Computed values

formula & symmetry & functional & remark & result & expt. \\
\hline
Ag2 Mn1 S1 Se3 Si1 & Cm, no. 8 & MACE-MPA-0 (machine-learned potential) & - & modulus of rigidity (Hill average) 13.42 GPa; Young's modulus (Voigt–Reuss–Hill average) 36.84 GPa; νH 0.372; longitudinal sound speed in the polycrystalline material 3.710 km s⁻¹; transverse acoustic velocity vT in polycrystalline form 1.673 km s⁻¹; elastic Debye temperature θD 193.2 K & - \\
Al5 Co1 Ir1 Ta1 & Pmm2, no. 25 & MACE-MPA-0 (machine-learned potential) & - & modulus of rigidity (Hill average) 64.55 GPa; Young's modulus (Voigt–Reuss–Hill average) 171.0 GPa; νH 0.324; longitudinal sound speed in the polycrystalline material 5.494 km s⁻¹; transverse acoustic velocity vT in polycrystalline form 2.802 km s⁻¹; elastic Debye temperature θD 385.0 K & - \\
Ba6Rh2PtAu & R3 & r2SCAN & - & partial DOS of Ba 5d states at EF per eV and Ba atom 0.66; partial DOS of Rh 4d states at EF per eV and Rh atom 0.22; partial DOS of Pt 5d states at EF per eV and Pt atom 0.071; partial DOS of Au 5d states at EF per eV and Au atom 0.025 & - \\
Ir2 Ru1 V1 & P4/mmm, no. 123 & r2SCAN & - & interband part of Im ε(ω) at a photon energy of 3 eV 31; interband part of Im ε(ω) at a photon energy of 5 eV 9.1 & - \\
Br4 Ce1 Ra1 & C2/c, no. 15 & r²SCAN+U & - & V/N 35.9 Å^3/atom & - \\
Cu2InAlSe2S2 & P1 & r2SCAN & signs depend on the cell's orientation & Pockels coefficient r62 -0.39 pm/V; Pockels coefficient r32 0.37 pm/V; Pockels coefficient r12 0.33 pm/V; Pockels coefficient r61 0.28 pm/V; Pockels coefficient r21 -0.22 pm/V; Pockels coefficient r33 -0.15 pm/V & - \\
Ba2Pd4GeBi3 & P-4m2 & r²SCAN+rVV10 & - & V/N 24.8 Å^3/atom & - \\
Ca1 Ir1 Sn1 & P-62m, no. 189 & PBEsol & - & ΔHf -0.54 eV/atom & - \\
IrSi/Si(001) Schottky junction & - & r²SCAN with HSE06 band edges & this method failed its lab check & electron Schottky barrier 0.65 eV; hole Schottky barrier 0.47 eV & IrSi on Si: Schottky barrier for electrons 0.888 eV (single crystal, (111) face, n-type Si, polycrystalline randomly oriented IrSi, current-voltage), Schottky barrier for holes 0.13 eV (p-type) \\
Ni2 Pd3 & C2/c, no. 15 & r2SCAN & - & shear modulus μ 57 GPa & - \\
B1 La1 Pt4 & P6/mmm, no. 191 & r2SCAN & - & elastic constant C11 300 GPa; elastic constant C12 139 GPa; elastic constant C13 130 GPa; elastic constant C33 324 GPa; elastic constant C44 53.6 GPa & - \\
Cd2 Ge1 Sn1 Sr3 & C2/c, no. 15 & PET-OMat-S (machine-learned potential) & - & modulus of rigidity (Hill average) 13.91 GPa; Young's modulus (Voigt–Reuss–Hill average) 36.19 GPa; highest phonon frequency at q = 0 for the cell used in the calculation 165.1 cm^-1; ΔE relative to the Imm2 configuration 0.256 meV/atom; νH 0.300; longitudinal sound speed in the polycrystalline material 3.138 km s⁻¹ & - \\